{"compound": "MgScAlO4", "space_group": "R3m, #160", "system": "(11-23) face", "method": "r²SCAN+rVV10", "γ_surf [J/m^2]": 1.87}
{"compound": "beta-GdH2", "system": "(100) face, terminated by half a layer of Gd, with 2 H beneath", "method": "r2SCAN meta-GGA", "γ_surf [J/m^2]": 1.80}
{"compound": "KNa2Sb", "space_group": "Fm-3m, #225", "system": "(331) face", "method": "r2SCAN meta-GGA", "γ_surf [J/m^2]": 0.37}
{"compound": "TlAgZn2As2S6", "space_group": "I-42m, #121", "system": "(101) face", "method": "r2SCAN meta-GGA", "remark": "perhaps lowered by a distortion", "γ_surf [J/m^2]": 0.33}